Simulation summary

DD-r2SCANH with spin-orbit coupling predicts that chalcopyrite LiGaTe₂ in I-42d has an excess of the least direct gap over the band gap by DD-r2SCANH of 0.13 eV.